First-principles data

Task: estimate the DFT (r2SCAN) result for KLi₆N₃Ni₂ (P3̄m1, no. 164).
Answer: net moment per formula unit 0.00 μB

Q: What does DFT (r2SCAN) give for MnTiV (P4mm, no. 99)?
A: The total spin moment is 0.07 μB/formula unit.

Task: estimate the hybrid DFT (HSE06) result for pyroxene CaCoGe₂O₆.
Answer: total magnetic moment 0.00 μB/formula unit

Q: What does WC give for S₂Se₂VZr (P3̄m1, no. 164) (remark: another spin order may be lower)?
A: The total magnetic moment is 1.10 μB/formula unit.

Q: What does r2SCAN+U give for Cu2Ni2O5 (C2/m)?
A: The total magnetic moment per formula unit is 2.00 μ_B.

Task: estimate the r2SCAN+rVV10 result for As2TeO8 (P41).
Answer: net moment per formula unit 0.00 μB

Task: estimate the hybrid DFT (HSE06) result for CoCu₂Se₃ (P6̄m2, no. 187) (remark: another spin order may be lower).
Answer: total spin moment per formula unit 2.54 μB

Q: What does DFT (r2SCAN) give for La₂O₆RhSr (P2₁/c, no. 14)?
A: The magnetic moment is 1.0 μB/formula unit.

Task: estimate the r2SCAN+rVV10 result for AsC₃Sb₅ (Cmm2, no. 35).
Answer: net moment per formula unit 0.00 μB

Task: estimate the AM05+U result for GdIn₃Yb₂ (P3̄m1, no. 164) (remark: 4f moments left out; another spin order may be lower).
Answer: magnetic moment per formula unit 7.31 μB

Q: What does r2SCAN+rVV10 give for GaOs₂V (Fm3̄m, no. 225)?
A: The magnetic moment per formula unit is 0.00 μB.

Q: What does WC give for O₄TiV (P2₁/c, no. 14) (remark: other calculations of this phase find no net moment)?
A: The net moment is 1.00 μB/formula unit.

Task: estimate the vdW-DF-cx result for CuLi₂Se₄Ta (I222, no. 23).
Answer: total spin moment per formula unit 0.00 μB

Task: estimate the hybrid DFT (HSE06) result for Ga₄GeHg₂P₈Si (Pm, no. 6).
Answer: magnetic moment per formula unit 0.00 μB

Q: What does DFT (r2SCAN) give for Al₃Ni₂PdSc₃ (P6̄2m, no. 189)?
A: The total magnetic moment per formula unit is 0.00 μB.

Q: What does r2SCAN+rVV10 give for YAuTeS (P3m1)?
A: The net magnetic moment is 0.00 μB/formula unit.

Task: estimate the r2SCAN+rVV10 result for BeF₄O₄P₂ (I2₁3, no. 199).
Answer: magnetic moment 0.00 μB per formula unit

Task: estimate the DFT-PBEsol result for B₂LaRh₂ (I4/mmm, no. 139).
Answer: total magnetic moment 0.00 μB per formula unit

Task: estimate the HISS result for B₄MnW (Immm, no. 71) (remark: another spin order may be lower).
Answer: total magnetic moment 4.91 μB/formula unit

Q: What does r2SCAN+rVV10 give for Co₂Fe₂Ni₃ (Cmmm, no. 65) (remark: another spin order may be lower)?
A: The magnetic moment per formula unit is 11.36 μB.

Q: What does r2SCAN+rVV10 give for La₂Pd₂S₅ (P2₁/m, no. 11)?
A: The total spin moment is 0.00 μB/formula unit.

Task: estimate the DFT (r2SCAN) result for DyF₄Tl (P4/mmm, no. 123) (remark: 4f moments left out).
Answer: total spin moment per formula unit 0.00 μB

Task: estimate the r2SCAN+rVV10 result for F₅HPu (C2/c, no. 15).
Answer: magnetic moment per formula unit 0.00 μB

Task: estimate the LDA+U result for Gd₆O₁₂Te (R3̄, no. 148) (remark: other calculations of this phase find no net moment).
Answer: net moment per formula unit 42.00 μB

Task: estimate the DFT (r2SCAN) result for BaC₄N₄Pt (Immm, no. 71).
Answer: magnetic moment 0.00 μB per formula unit

Task: estimate the DFT (r2SCAN) result for BaIrO₆Te (P312, no. 149).
Answer: magnetic moment 1.00 μB/formula unit

Task: estimate the DFT (r2SCAN) result for AlB₂Fe₂ (P4/mbm, no. 127).
Answer: magnetic moment 2.98 μB/formula unit

Q: What does DFT (r2SCAN) give for ThAl2 (P6/mmm)?
A: The total spin moment is 0.00 μB/formula unit.

Q: What does DFT (r2SCAN) give for marcasite iron ditelluride (Pnnm, no. 58)?
A: The magnetic moment is 0.00 μB/formula unit.

Task: estimate the DFT (r2SCAN) result for C₂PtSc₄ (Cmcm, no. 63).
Answer: magnetic moment 1.45 μB per formula unit

Q: What does DFT (r2SCAN) give for C₄WZr₃ (P6₃/mmc, no. 194)?
A: The magnetic moment is 0.00 μB per formula unit.

Task: estimate the DFT (r2SCAN) result for Zr12O23 (P1).
Answer: magnetic moment 0.00 μB per formula unit